First-principles data

Formula	Space group	Method	Elastic constant (C11) [GPa]	Elastic constant (C12) [GPa]	Elastic constant (C44) [GPa]
Ta2VW	No. 225	r²SCAN	326	142	82.7